Computed values

lead metavanadate (PbV2O6) (C2/m, no. 12) by r2SCAN+U, an upper bound → ferroelectric double-well depth 0.0 meV per atom, energy barrier for polarization reversal 0.0 meV per atom